Calculated properties

monoclinic calcium molybdenum oxide Ca3Mo2O7 (space group Cc, monoclinic), temperature: 300, mass of: Ca, mass: 87.6 | Boltzmann equation in r2SCAN+U, with Ca's mass set to 87.6 (remark: without scattering by spins) | Tr(κph)/3 at room temperature from the phonon Boltzmann equation at the r2SCAN+U level, with one atomic species assigned a different mass 4.34 W/(m K) | largest principal value of the r2SCAN+U BTE lattice thermal conductivity tensor at room temperature after mass substitution on one element 4.73 W/(m K) | κ_lat along the lowest-conductivity axis (T = 300 K, BTE, r²SCAN+U, mass of one atomic species changed) 4.04 W/(m K) | max/min anisotropy of κ_lat at room temperature from the r2SCAN+U phonon BTE with mass substitution on one element 1.17 | average κL without isotope scattering at room temperature (r2SCAN+U BTE, one element's mass changed) 4.38 W/(m K) | κL along a at room temperature (r2SCAN+U BTE, one element's mass changed) 4.04 W/(m K)